crystal	symmetry	case	functional	lattice thermal conductivity [W/(m K)]	isotopically pure lattice thermal conductivity [W/(m K)]	lattice thermal conductivity in 100 nm grains [W/(m K)]	lattice thermal diffusivity [mm²/s]	isochoric heat capacity [MJ/(m³ K)]	heat capacity weighted anharmonic linewidth percent of frequency
ordered In$_{0.5}$Al$_{0.5}$Sb	R3m	T = 600 K	r2SCAN+rVV10	6.9	6.9	3.9	5.4	1.28	1.3